{"compound": "BeMo2O4", "space_group": "Ima2", "method": "r²SCAN+U", "formation energy per atom [eV atom⁻¹]": -2.13}